First-principles data

KAgF6 (space group R-3m) was studied in DFT (LDA), where its lowest optical phonon frequency at Γ (imaginary shown as negative) equals -57.12 cm-1, its average electronic part of the relative permittivity equals 3.314 and its direction-averaged n(0) equals 1.821.